Computed values

AlFe₂Si₂ (P3̄m1, #164)
functional: PBEsol
unit cell volume: 61.05 Å³
number of formula units Z: 1

CsRbMn2Br6 (P-6m2)
functional: r2SCAN
remark: not the ground state
unit cell volume: 325.9 Å³
number of atoms in the cell: 10
volume per atom: 32.59 Å³

Mg₆SeO₅ (P31m, #157)
functional: r²SCAN-L
unit cell volume (12 atoms): 161.1 Å³

AlIn₂Sc₂N₅ (R3m, #160)
functional: PET-OMAD-S (machine-learned potential)
unit cell volume (hexagonal axes): 334.2 Å³
number of atoms in the cell: 30
volume per atom: 11.14 Å³